First-principles data

crystal	symmetry	theory	electric field gradient Vzz at Tl [×10²¹ V/m²]	asymmetry parameter η of the Tl EFG tensor	electric field gradient Vzz at Cu [×10²¹ V/m²]	asymmetry parameter η of the Cu EFG tensor	magnitude of CQ(Cu) [MHz]	highest ν_NQR(Cu) [MHz]
CsTl2CuCl5 (cesium thallium copper chloride)	I422, no. 97	r2SCAN+U+rVV10	-8.58	0.35	-17.9	0.13	95.0	47.7